DFT results

Q: What does r²SCAN give for Sr4MgRu3O12 in Im-3m?
A: The states at the Fermi level per eV per atom of its element (Sr 4d) is 0.008, the states at the Fermi level per eV per atom of its element (Ru 4d) is 0.32 and the states at the Fermi level per eV per atom of its element (O 2p) is 0.042.

Q: What does r²SCAN give for Rh2ZnAl in P4/mmm?
A: The states at the Fermi level per eV per atom of its element (Rh 4d) is 0.37, the states at the Fermi level per eV per atom of its element (Zn 3d) is 0.013 and the states at the Fermi level per eV per atom of its element (Al 3p) is 0.13.

Task: estimate the r2SCAN+rVV10 result for Ba5La3S8 in R-3m.
Answer: states at the Fermi level per eV per atom of its element (Ba 5d) 0.49, states at the Fermi level per eV per atom of its element (La 5d) 0.79, states at the Fermi level per eV per atom of its element (La 4f) 0.12 and states at the Fermi level per eV per atom of its element (S 3p) 0.042

Q: What does r2SCAN+U give for CrPaSb2O8 in Cmmm?
A: The states at the Fermi level per eV per atom of its element (Cr 3d) is 0.047, the states at the Fermi level per eV per atom of its element (Pa 6d) is 0.027, the states at the Fermi level per eV per atom of its element (Pa 5f) is 0.23, the states at the Fermi level per eV per atom of its element (Sb 5s) is 0.16, the states at the Fermi level per eV per atom of its element (Sb 5p) is 0.008 and the states at the Fermi level per eV per atom of its element (O 2p) is 0.045.

Task: estimate the r²SCAN result for Dy6Co2Ga in Immm.
Answer: states at the Fermi level per eV per atom of its element (Dy 5d) 0.55, states at the Fermi level per eV per atom of its element (Co 3d) 0.43, states at the Fermi level per eV per atom of its element (Ga 4s) 0.029 and states at the Fermi level per eV per atom of its element (Ga 4p) 0.27

Q: What does r²SCAN give for Ni2PdB in Cmcm?
A: The states at the Fermi level per eV per atom of its element (Ni 3d) is 0.74, the states at the Fermi level per eV per atom of its element (Pd 4d) is 0.35 and the states at the Fermi level per eV per atom of its element (B 2p) is 0.27.

Q: What does r²SCAN give for Ni3Pt4In in Pmma?
A: The states at the Fermi level per eV per atom of its element (Ni 3d) is 0.97, the states at the Fermi level per eV per atom of its element (Pt 5d) is 0.38, the states at the Fermi level per eV per atom of its element (In 5s) is 0.067 and the states at the Fermi level per eV per atom of its element (In 5p) is 0.20.

Q: What does r²SCAN give for BaNi2Ge2 in Pnma?
A: The states at the Fermi level per eV per atom of its element (Ba 5d) is 0.25, the states at the Fermi level per eV per atom of its element (Ni 3d) is 0.32, the states at the Fermi level per eV per atom of its element (Ge 4s) is 0.032 and the states at the Fermi level per eV per atom of its element (Ge 4p) is 0.30.